1. P31c Si3N4(10-10) on F-43m GaAs(110): r²SCAN+rVV10 with HSE06 band edges valence band lineup (Si$_{3}$N$_{4}$ measured from GaAs) -1.75 eV, conduction band lineup (Si$_{3}$N$_{4}$ measured from GaAs) 3.08 eV
2. MoTe$_{2}$(0001) [P6$_{3}$/mmc] on InSb(111)A [F$\bar{4}$3m]: r²SCAN+rVV10 with HSE06 band edges valence band lineup (MoTe$_{2}$ measured from InSb) -0.89 eV, conduction band lineup (MoTe$_{2}$ measured from InSb) 0.23 eV
3. Cu$_{3}$NbSe$_{4}$(110) [P$\bar{4}$3m] on YScO$_{3}$(001) [Pnma]: r²SCAN+rVV10 with HSE06 band edges valence band lineup (Cu$_{3}$NbSe$_{4}$ measured from YScO$_{3}$) 1.20 eV, conduction band lineup (Cu$_{3}$NbSe$_{4}$ measured from YScO$_{3}$) -2.96 eV
4. BaCu$_{2}$Se$_{2}$(100) [Pnma] on InSe(0001) [R3m], lattice match 2: r²SCAN+rVV10 with HSE06 band edges valence band lineup (BaCu$_{2}$Se$_{2}$ measured from InSe) 0.423 eV, conduction band lineup (BaCu$_{2}$Se$_{2}$ measured from InSe) 0.988 eV
5. InGaAs$_{2}$(112) [P$\bar{4}$m2] [zincblende (110)] on CdSnP$_{2}$(110) [I$\bar{4}$2d], lattice match 2: hybrid DFT (HSE06) (remark: not checked against measurements) valence band lineup (InGaAs$_{2}$ measured from CdSnP$_{2}$) 0.41 eV, conduction band lineup (InGaAs$_{2}$ measured from CdSnP$_{2}$) -0.20 eV
6. KErS$_{2}$(10$\bar{1}$1) [R$\bar{3}$m] on Bi$_{2}$GeTe$_{4}$(0001) [R$\bar{3}$m]: r²SCAN+rVV10 with HSE06 band edges (remark: 4f levels left out) valence band lineup (KErS$_{2}$ measured from Bi$_{2}$GeTe$_{4}$) -0.466 eV, conduction band lineup (KErS$_{2}$ measured from Bi$_{2}$GeTe$_{4}$) 2.39 eV
7. GeO$_{2}$(10$\bar{1}$0) [P3$_{1}$21] on SeO$_{2}$(100) [P4$_{2}$/mbc]: r²SCAN+rVV10 with HSE06 band edges valence band lineup (GeO$_{2}$ measured from SeO$_{2}$) -1.54 eV, conduction band lineup (GeO$_{2}$ measured from SeO$_{2}$) -1.13 eV
8. GaSe(0001) [P6$_{3}$/mmc] on K$_{2}$S(111) [Fm$\bar{3}$m]: r²SCAN+rVV10 with HSE06 band edges valence band lineup (GaSe measured from K$_{2}$S) -0.60 eV, conduction band lineup (GaSe measured from K$_{2}$S) -2.16 eV
9. Ga$_{2}$Te$_{5}$(121) [I4/m] on ZnTe(100) [F$\bar{4}$3m]: r²SCAN+rVV10 with HSE06 band edges valence band lineup (Ga$_{2}$Te$_{5}$ measured from ZnTe) -0.590 eV, conduction band lineup (Ga$_{2}$Te$_{5}$ measured from ZnTe) -1.13 eV
10. F-43m CdTe(100) on P42/ncm AuBr(001): r²SCAN+rVV10 with HSE06 band edges valence band lineup (CdTe measured from AuBr) 0.67 eV, conduction band lineup (CdTe measured from AuBr) -0.54 eV
11. BeO(10$\bar{1}$0) [P6$_{3}$mc] on MnO$_{2}$(101) [P4$_{2}$/mnm]: r²SCAN+rVV10 with HSE06 band edges valence band lineup (BeO measured from MnO$_{2}$) -0.57 eV, conduction band lineup (BeO measured from MnO$_{2}$) 7.25 eV
12. CaGeN$_{2}$(001) [I$\bar{4}$2d] on Si$_{3}$Ge(110) [P$\bar{4}$m2] [diamond structure (100)]: r²SCAN+rVV10 with HSE06 band edges valence band lineup (CaGeN$_{2}$ measured from Si$_{3}$Ge) -0.877 eV, conduction band lineup (CaGeN$_{2}$ measured from Si$_{3}$Ge) 2.31 eV
13. HfO$_{2}$(110) [Fm$\bar{3}$m] on BeSe(110) [F$\bar{4}$3m]: r²SCAN+rVV10 with HSE06 band edges valence band lineup (HfO$_{2}$ measured from BeSe) -2.55 eV, conduction band lineup (HfO$_{2}$ measured from BeSe) -0.451 eV
14. R-3 MgTiO3(0001) on Fm-3m MgS(100): r²SCAN+rVV10 with HSE06 band edges valence band lineup (MgTiO$_{3}$ measured from MgS) -1.86 eV, conduction band lineup (MgTiO$_{3}$ measured from MgS) -0.426 eV
15. RbLaO$_{2}$(10$\bar{1}$4) [R$\bar{3}$m] on CuAlS$_{2}$(110) [I$\bar{4}$2d]: r²SCAN+rVV10 with HSE06 band edges valence band lineup (RbLaO$_{2}$ measured from CuAlS$_{2}$) -0.985 eV, conduction band lineup (RbLaO$_{2}$ measured from CuAlS$_{2}$) 0.625 eV
16. Rb$_{2}$S(110) [Fm$\bar{3}$m] on SiO$_{2}$(01$\bar{1}$1) [P3$_{2}$21], lattice match 2: r²SCAN+rVV10 with HSE06 band edges valence band lineup (Rb$_{2}$S measured from SiO$_{2}$) 5.25 eV, conduction band lineup (Rb$_{2}$S measured from SiO$_{2}$) 0.346 eV
17. Sr$_{2}$Si(001) [Pnma] on ThOTe(001) [P4/nmm]: r²SCAN+rVV10 with HSE06 band edges valence band lineup (Sr$_{2}$Si measured from ThOTe) 0.79 eV, conduction band lineup (Sr$_{2}$Si measured from ThOTe) 1.04 eV
18. ZnS(110) [F$\bar{4}$3m] on Gd$_{2}$O$_{3}$(110) [Ia$\bar{3}$]: r²SCAN+rVV10 with HSE06 band edges (remark: 4f levels left out) valence band lineup (ZnS measured from Gd$_{2}$O$_{3}$) 1.58 eV, conduction band lineup (ZnS measured from Gd$_{2}$O$_{3}$) -0.41 eV
19. CdS(111)A [F$\bar{4}$3m] on AgYTe$_{2}$(101) [P$\bar{4}$2$_{1}$m]: r²SCAN+rVV10 with HSE06 band edges valence band lineup (CdS measured from AgYTe$_{2}$) -1.48 eV, conduction band lineup (CdS measured from AgYTe$_{2}$) -0.80 eV
20. BaSiN$_{2}$(010) [Cmce] on YScO$_{3}$(001) [Pnma], lattice match 2: r²SCAN+rVV10 with HSE06 band edges valence band lineup (BaSiN$_{2}$ measured from YScO$_{3}$) 1.79 eV, conduction band lineup (BaSiN$_{2}$ measured from YScO$_{3}$) -0.379 eV
21. SnO$_{2}$(100) [P4$_{2}$/mnm] on Si$_{2}$N$_{2}$O(110) [Cmc2$_{1}$]: r²SCAN+rVV10 with HSE06 band edges valence band lineup (SnO$_{2}$ measured from Si$_{2}$N$_{2}$O) -1.12 eV, conduction band lineup (SnO$_{2}$ measured from Si$_{2}$N$_{2}$O) -4.91 eV
22. Si(100) [Fd$\bar{3}$m] on BaO(100) [Fm$\bar{3}$m]: r²SCAN+rVV10 with HSE06 band edges valence band lineup (Si measured from BaO) 2.41 eV, conduction band lineup (Si measured from BaO) 0.29 eV
23. LaYO$_{3}$(001) [Pnma] on Sr$_{3}$P$_{4}$(100) [Fdd2], lattice match 2: r²SCAN+rVV10 with HSE06 band edges valence band lineup (LaYO$_{3}$ measured from Sr$_{3}$P$_{4}$) -3.15 eV, conduction band lineup (LaYO$_{3}$ measured from Sr$_{3}$P$_{4}$) 1.71 eV
24. CaZnF$_{4}$(101) [I4$_{1}$/a] on BiVO$_{4}$(11$\bar{1}$) [C2/c], lattice match 2: r²SCAN+rVV10 with HSE06 band edges valence band lineup (CaZnF$_{4}$ measured from BiVO$_{4}$) -2.64 eV, conduction band lineup (CaZnF$_{4}$ measured from BiVO$_{4}$) 2.04 eV